DFT results

rVV10 predicts that CH4N2S in Pmc21 has a calculated smallest direct gap of 3.140 eV.
r²SCAN predicts that VCdNaO4 (110) in Cmcm (top layer half a layer of Cd, then O) has an outer atoms move out from slab middle (Cd) of -0.95 Å.
r²SCAN+rVV10 gives Cu2SiTe3 in Cmc21 a density of 5.81 g/cm³, an energy above competing phases of 29 meV/atom and a cohesive energy of 3.51 eV/atom. As measured, Cu2SiTe3 (cubic or tetragonal) has a density of 5.69 g/cm³ (X-ray density, X-ray diffraction).
r²SCAN gives AuCuY2 in P21/m an interband ε2 (0.5 eV) of 82, an interband ε2 (0.75 eV) of 55, an interband ε2 (1 eV) of 38, an interband ε2 (1.25 eV) of 30, an interband ε2 (1.5 eV) of 22 and an interband ε2 (2 eV) of 12.
r²SCAN+rVV10 predicts that the (010) surface of GdB in Cmcm has a work function of 3.8 eV.
r²SCAN+rVV10 predicts that BaCmAgPo3 in Cmcm has a field gradient Vzz (Ba) of -2.69 ×10²¹ V/m², a field gradient's asymmetry (Ba) of 0.17, a quadrupole coupling size (Ba) of 15.3 MHz, a highest NQR line (Ba) of 7.71 MHz, a field gradient Vzz (Ag) of 1.60 ×10²¹ V/m² and a field gradient's asymmetry (Ag) of 0.92.
HSE06 + spin-orbit coupling predicts that Ge4TeSe3 in Pmn21 has a undoped carriers of each sign (600 K) of 2.5e+16 per cm³ and a undoped carriers of each sign (900 K) of 7.8e+17 per cm³.
r²SCAN gives SnInPt4La2 in P-3m1 a volume of 22 Å³ per atom.